{"compound": "InAlO3", "space_group": "P63/mmc", "method": "r2SCAN meta-GGA", "C_V at 50 K [J/(mol K)]": 9.0, "C_V at 100 K [J/(mol K)]": 27.0, "C_V at 200 K [J/(mol K)]": 66.0, "C_V at 298 K [J/(mol K)]": 89.5, "C_V at 600 K [J/(mol K)]": 114.0, "C_V at 1000 K [J/(mol K)]": 120.5}
{"compound": "TiRuSb2O8", "space_group": "Amm2", "system": "in the unit cell of TiRuBi2O8", "method": "PBEsol+DMFT", "electronic heat capacity coefficient [mJ/(mol K²)]": 11.84}
{"compound": "FeSiB", "space_group": "Pnnm", "system": "double counting: fixed, bands: pbesol, kelvin: 600", "method": "PBEsol+DMFT at 600 K with a fixed double counting", "magnetic-ion PDOS normalized to the total DOS at the poorer DMFT gap edge (0 when the gap is absent or determined by a wide band) [%]": 0.00, "electronic heat capacity coefficient by DMFT [mJ/(mol K²)]": 5.58}
{"compound": "Ca5Ga2Al3Sn", "space_group": "P-6m2", "method": "r2SCAN meta-GGA", "distance to the convex hull [meV per atom]": 1, "cohesive energy per atom [eV per atom]": 3.28, "N(E_F) [per eV per atom]": 0.38, "bare electronic specific heat coefficient γ [mJ/(mol K²)]": 9.8, "volumetric mass density [g cm⁻³]": 3.32, "SOC-corrected formation energy [eV per atom]": -0.541}